Cu2Cr3TiS8 (space group R-3m) by r2SCAN → average on-site IFC (Cu) 96 N/m, average on-site IFC (Cr) 167 N/m, average on-site IFC (Ti) 111 N/m, average on-site IFC (S) 151 N/m
monoclinic Cs₃KNiO₄ (space group Cm) by r2SCAN → formation energy -1.22 eV per atom
orthorhombic RbO(011)/tetragonal ZnF₂(100) heterojunction by r2SCAN+rVV10 with HSE06 band edges → barrier height for holes going from RbO to ZnF₂ 5.02 eV, barrier height for electrons going from ZnF₂ to RbO 2.37 eV
Cu2ZnSiSe4 (space group I-42m) by r2SCAN → average Bader volume per Cu atom 15.0 Å³, average Bader volume per Zn atom 14.8 Å³, average Bader volume per Si atom 9.5 Å³, average Bader volume per Se atom 28.7 Å³